Calculated properties

Crystal	Symmetry	Case	Functional	Remark	Unpaired-spin count for q = +1	Unpaired-spin count for q = 0
Wadsley–Roth Nb$_9$O$_{21}$(PO$_4$)	I$\bar{4}$	Li$_\text{i}$ defect	r²SCAN with HSE06 band edges	further charges may be stable; By its imaginary polar vibration the perfect crystal would distort at 0 K, and these numbers are for the undistorted form	0.00	1